Computed values

With DFT (r2SCAN), we obtain for ScCo2TlSe4 in P-3m1, trigonal an E(trial's own order) − E(lowest order found, collinear or not) of 0.0 meV per magnetic atom, a non-collinear energy gain ΔE at fixed cell and atomic positions of 0.0 meV per magnetic atom, an energy gain of noncollinear order over the lowest collinear state of 0.0 meV per magnetic atom, an energy gain of noncoplanar order over the lowest coplanar or collinear state of 0.0 meV per magnetic atom, an energy of the FM state above the lowest magnetic order (collinear or noncollinear) of 102 meV per magnetic atom and a μ₀M (noncollinearity allowed) of 0.00 T.